1. Al2Zn10Y (space group Immm): r²SCAN+rVV10 unit cell volume (26 atoms) 393.6 Å³, volume per atom 15.14 Å³
2. CuGeBiTe (space group R3m): HSE12s unit cell volume (hexagonal axes, Z = 3) 347.1 Å³
3. SrP2Se6 (space group I4/mcm): r²SCAN volume of the unit cell (Z = 4) 981.0 Å³, volume per atom 27.25 Å³
4. Y3Pt2AgIn3 (space group P-62m): r²SCAN volume of the unit cell 198.2 Å³, number of formula units Z 1
5. CaPbO4H4 (space group P2/m): r²SCAN+rVV10 cell volume 114.5 Å³, number of atoms in the cell 10
6. InY3O (space group Pm-3m): MACE-MPA-0 (machine-learned potential) unit cell volume 112.2 Å³, number of atoms in the cell 5
7. GaIn6NAs6 (space group R3m): r²SCAN cell volume (hexagonal axes, 42 atoms) 1096 Å³, volume per atom 26.10 Å³
8. La6As3PSe2 (space group C2/m): MACE-MPA-0 (machine-learned potential) volume of the conventional unit cell (24 atoms) 693.9 Å³, volume per atom 28.91 Å³
9. IrRh5Se8 (space group P2): r²SCAN cell volume V (Z = 3) 782.0 Å³, volume per atom 18.62 Å³
10. SnZnSSe (space group R3m): MACE-MPA-0 (machine-learned potential) unit-cell volume (hexagonal axes, 12 atoms) 341.5 Å³, volume per atom 28.45 Å³
11. AgTeS2 (space group Pmn21): r²SCAN+rVV10 cell volume V 191.8 Å³, number of formula units Z 2
12. Fe5Co2MnNi2 (space group P4/mmm): PBEsol unit cell volume 109.4 Å³, number of atoms in the cell 10, volume per atom 10.94 Å³
13. PbCsBrCl2 (space group Pmn21): LDA cell volume (20 atoms) 631.9 Å³
14. SnTiBa2O6 (space group Fm-3m): MS2 cell volume 535.7 Å³, number of formula units Z 4, volume per atom 13.39 Å³
15. OsLuSrH7 (space group P3m1): r²SCAN unit-cell volume (10 atoms) 110.8 Å³
16. tungsten (space group P6/mmm): r²SCAN+SOC unit-cell volume (3 atoms) 48.93 Å³, volume per atom 16.31 Å³
17. Mo2S3Se (space group P3m1): PBE+D3(BJ) conventional cell volume (6 atoms) 106.9 Å³
18. In4AsSb3 (space group P3m1): PBEsol conventional cell volume 263.8 Å³, number of atoms in the cell 8, volume per atom 32.97 Å³
19. CdNa2Se2 (space group Cc): r²SCAN+rVV10 volume of the conventional unit cell 513.6 Å³, number of formula units Z 4, volume per atom 25.68 Å³
20. rock-salt SrO (space group Fm-3m): revTPSS unit cell volume (Z = 4) 138.1 Å³
21. zinc-blende AlAs (space group F-43m): GFN1-xTB (tight binding) unit cell volume 173.6 Å³, number of atoms in the cell 8
22. Al3CuNiRu (space group P4mm): MACE-MPA-0 (machine-learned potential) unit cell volume (6 atoms) 77.73 Å³
23. In5Zr2Mg (space group Pbam): r²SCAN unit-cell volume 349.3 Å³, number of formula units Z 2
24. Hf15Ge16 (space group Cm): PBEsol cell volume V (62 atoms) 1132 Å³